DFT results

According to r²SCAN+U, Cr4Mn5O12 in No. 2 has a B0 of 177 GPa.

At the r²SCAN+rVV10 with HSE06 band edges level, 1L-PtS2/1L-MoxW1−xSe2 (x = 0.25) (remark: this method failed a lab check: barrier for holes) shows a valence band lineup (bottom layer measured from the top layer) of 1.48 eV.

At the r²SCAN+rVV10 level, Ag3TeS4 in No. 31 shows a bare plasma frequency ωpl of 2.18 eV, an rms band velocity at the Fermi level of 3.39 ×10⁵ m/s, a ρ0λ product of 38.9 ×10⁻¹⁶ Ω m², a lowest plasma frequency ωp of 0.50 eV, a highest plasma frequency ωp in any direction of 3.64 eV and a resistivity scaling figure of merit ρλ for the best axis of 15.1 ×10⁻¹⁶ Ω m².

At the DFT-PBEsol level, ordered EuS0.5Te0.5 in No. 123 (uniaxial ε_[100] = +3%, ε⊥ = 0) shows a mean NN distance of 3.049 Å, a shortest Eu–X distance (X in the first shell) of 3.049 Å and a maximum first-shell bond length around europium of 3.089 Å.

According to DFT-HSE06, SnCrCuS3 in No. 62 has a computed bandgap energy of 0.98 eV.

According to Meep, on r²SCAN, Sc3FeAl3Ge2 in P-62m has a wire-grid extinction ratio (ER) at λ = 365 nm of 35.9 dB and a WGP transmission T (λ = 365 nm) of 65 %.

According to r²SCAN+rVV10, Bi2Se3(0001) [R-3m] covered by ScAl3(111) [Pm-3m] (remark: this method failed a lab check: work of separation) has an interfacial work of separation of 0.71 J/m2.

According to HISS, YNaCs2Cl6 in No. 225 has a computed largest energy gap near the Fermi level of 7.286 eV and a computed highest occupied to lowest unoccupied eigenvalue gap of 7.286 eV.

At the DFT-r2SCAN level, Pt7Mg4Si6 in No. 229 shows a Fermi-level density of states of 0.13 per eV per atom.

According to PET-OMAD-S (machine-learned potential), Hg2Cd4S3TeSe2 in No. 8 has a shear modulus (VRH average) of 14.79 GPa, an E_VRH of 40.50 GPa, a max. Γ phonon freq. (computed cell) of 280.6 cm-1, an excess enthalpy over a mechanical mixture of Cm Cd4Hg2S3Te3 and Cm Cd4Hg2S3Se3 of 7.769 meV/atom, a Voigt-Reuss-Hill Poisson ratio ν_VRH of 0.370 and a polycrystalline longitudinal sound velocity of 3.393 km/s.

At the r²SCAN+rVV10 with HSE06 band edges level, zirconium substituting for scandium (Zr_Sc) in ScSr3P3 in No. 14 shows a donor level (+/0) above Ev of 1.65 eV and a donor ionization energy (+/0) of 0.70 eV.

According to DFT-r2SCAN, Y4PtSn8 in Pmm2 has an Y-4d N(EF) per eV per Y atom of 0.45, a Pt-5d N(EF) per eV per Pt atom of 0.21, a Sn-5s N(EF) per eV per Sn atom of 0.036 and a Sn-5p N(EF) per eV per Sn atom of 0.26.

At the r²SCAN+rVV10 level, K2Se in No. 62 shows an electron density-of-states effective mass of 0.30 m0, a conduction band effective density of states Nc at 300 K of 4.1e+18 per cm³, a gap to the next-higher conduction band of 1.40 eV, an effective mass of a hole (m*h) of 4.9 m0, a hole density-of-states effective mass of 6.0 m0 and a 300 K effective density of valence-band states NV of 3.7e+20 per cm³.

At the r²SCAN+U+rVV10 level, VHgTlCl4 in No. 11 shows a mean Bader charge on thallium atoms of 0.76 e, a mean Bader charge on mercury atoms of 0.06 e, a mean Bader charge on vanadium atoms of 1.72 e and a mean Bader charge on chlorine atoms of -0.63 e.

At the M11 level, H2InI5 in No. 1 shows a computed bandgap energy of 7.86 eV.

According to DFT-r2SCAN, VCa2O4Br in No. 57 has a CBM effective mass of 10.00 m0.

According to DFT-r2SCAN, V2Ni8Pt in C2/m has a n(V 3d) per atom summed over filled states of 3.9, a centre of gravity of the occupied V 3d states with respect to the Fermi energy of -2.58 eV, a n(Ni 3d) per atom summed over filled states of 8.8, a centre of gravity of the occupied Ni 3d states with respect to the Fermi energy of -2.16 eV, a n(Pt 5d) per atom summed over filled states of 8.9 and a centre of gravity of the occupied Pt 5d states with respect to the Fermi energy of -4.65 eV.

According to r²SCAN+rVV10, Y6Bi5Te in C2/m has a tellurium electric field gradient (Vzz) of -0.34 ×10²¹ V/m² and an EFG asymmetry (Te) of 0.82.

At the DFT-r2SCAN level, PaC2 in No. 139 shows a maximum ρλ over the transport axes of 10.4 ×10⁻¹⁶ Ω m².

According to HSE06 with spin–orbit coupling, CdS0.25Te0.75/Cd0.875Mg0.125Te on CdTe(001) has a conduction band lineup (second layer measured from the first layer) of 0.368 eV, a valence band lineup (first layer measured from the second layer) of 0.0227 eV, a computed bandgap of the first layer of 1.06 eV and a computed bandgap of the second layer of 1.45 eV.

At the DFT-HSE06 level, iodine substituting for oxygen (I_O) in a-Ta0.2857O0.7143 (remark: this method failed its lab check; a learned potential made the glass; the carrier often lies away from the defect) shows a standard deviation over sites of the +1/-1 transition level above the valence band edge of 0.08 eV.

At the HSE06 with spin–orbit coupling level, MgBa3Ge2 in No. 72 shows a 300 K intrinsic carrier concentration of 1.6e+15 per cm³, a 600 K intrinsic carrier concentration of 6.5e+17 per cm³ and a 900 K intrinsic carrier concentration of 7.3e+18 per cm³.

At the r²SCAN+rVV10 level, P4mm BaTiO3(110), distorted by relaxation, on monolayer WSe2 (remark: this method missed its lab check) shows a bulk high-frequency dielectric constant of the film material along the film normal of 5.81.

According to DFT-r2SCAN, Ni9Ca2Sr in No. 166 has an average Bader volume of Sr of 15.8 Å3, an average Bader volume of Ca of 12.5 Å3 and an average Bader volume of Ni of 14.9 Å3.